First-principles data

| compound | symmetry | theory | result |
|---|---|---|---|
| Ir2SiO7 | P2_1, No. 4 | r²SCAN+rVV10 | theoretical energy gap 0.00 eV |
| ZnAg3La | I4mm, No. 107 | DFT-r2SCAN | lightness in the CIE L*a*b* color space 84; CIELAB a* (+ red, − green) 6; colour coordinate b* 4; CIELAB chroma C* 7 |
| Ir4MgSc3 | R-3m, No. 166 | DFT-r2SCAN | formation enthalpy -0.96 eV per atom |
| NbCaO3 | P-1, No. 2 | DFT-r2SCAN | band-gap shift per unit pressure -18.4 meV/GPa; theoretical band-gap deformation potential dE_g/d ln V 2.50 eV; theoretical volume deformation potential of the minimum direct band gap 2.50 eV; bulk modulus of elasticity 136 GPa |